Computed values

CaCO₃ (space group Ama2) by GGA-PBE => unit cell volume (20 atoms) 256.9 Å³
perovskite CaCsF₃ by PET-OMat-S (machine-learned potential) => unit cell volume 96.19 Å³, number of formula units Z 1
SnCdZn₅O₈ (space group Immm) by HSE => unit cell volume 339.2 Å³, number of formula units Z 2
zincblende GaSb (space group F4̄3m) by r²SCAN => unit cell volume (Z = 4) 230.8 Å³, volume per atom 28.85 Å³
pyrite-type MgF₂ by LDA => unit cell volume 115.4 Å³, number of formula units Z 4
InPt₂Ti₂Sb (space group I4̄2d) by r²SCAN => unit cell volume 474.9 Å³, number of formula units Z 4, volume per atom 19.79 Å³
ZnHgSe₂ (space group P3m1) by Stillinger-Weber (force field) => unit cell volume (4 atoms) 101.1 Å³
Nb₃ZrSe₈ (space group R3̄m) by r2SCAN+rVV10 => unit cell volume (hexagonal axes) 846.0 Å³, number of formula units Z 3, volume per atom 23.50 Å³